Crystal & Space group & Method & Remark & Result \\
\hline
amorphous Ni81Zn19 & - & r2SCAN meta-GGA & a learned potential made the glass & mass density (ρ) 8.873 g/cm³; mean number of nearest neighbours 12.133; mean bond length ⟨d⟩ 2.496 Å; formation energy 0.047 eV per atom \\
ordered Mg$_{0.25}$Zn$_{0.75}$Au & P4/mmm & r2SCAN meta-GGA & - & calculated density 13.04 g/cm³; E$_{compound}$ − E$_{competing}$ phases 7 meV atom⁻¹; DOS(E$_{F}$) 0.22 per eV per atom \\